Formula	Symmetry	System	Theory	Remark	Result
RuMoTi2	Fm-3m	-	LAK	-	density of states within about 0.2 eV of the Fermi level 1.014 states/eV per atom; mean Fermi velocity 4.494 10⁵ m/s
Zn4CuO5	Immm	-	PBEsol	-	density of states within about 0.2 eV of the Fermi level 0.255 states/eV per atom; spin polarisation near the Fermi level -57.66 %; largest spin moment on one atom 0.557 μB
NiSi	Pmmn	+2.25% shear strain between [001] and [010]	optPBE-vdW	-	density of states within about 0.2 eV of the Fermi level 0.307 states/eV per atom; mean Fermi velocity 5.716 10⁵ m/s; energy relative to the unstrained cell 2.009 meV/atom; shear stress 2.404 GPa
Ni4NbP2	P42/mnm	(001) surface plane, 8.8 Å thin film	r2SCAN	-	density of states within about 0.2 eV of the Fermi level 0.736 states/eV per atom
AlSrBaGe	Amm2	-	MS-B86bl	-	density of states within about 0.2 eV of the Fermi level 0.485 states/eV per atom; mean Fermi velocity 2.974 10⁵ m/s
AlGaCa6	I4/mmm	(100) surface plane, 13.1 Å thin film	r2SCAN	doubtful	density of states within about 0.2 eV of the Fermi level 0.783 states/eV per atom
RuV3N	Pm-3m	-	LDA	-	density of states within about 0.2 eV of the Fermi level 0.828 states/eV per atom
Bi3Mn2	-	(0001) film, roughly 9 Å in thickness, outermost Mn sites occupied by Cr	AM05	-	density of states within about 0.2 eV of the Fermi level 0.787 states/eV per atom; spin polarisation near the Fermi level 11.20 %; largest spin moment on one atom 4.336 μB
TaZrK2O6	Fm-3m	biaxial ε_∥ = +2.25%, (001) plane	LDA	-	density of states within about 0.2 eV of the Fermi level 0.523 states/eV per atom; energy relative to the unstrained cell 17.28 meV/atom; mean in-plane stress, positive in tension 8.760 GPa
Mg4Pt3Cd	P4/mmm	-	PBEsol	-	density of states within about 0.2 eV of the Fermi level 0.304 states/eV per atom
Al2CoIr2MnTi2	P-4m2	-	PBEsol+SOC	-	density of states within about 0.2 eV of the Fermi level 0.335 states/eV per atom; largest spin moment on one atom 0.000 μB
PdNiP	P-62m	-	r2SCAN	-	density of states within about 0.2 eV of the Fermi level 0.587 states/eV per atom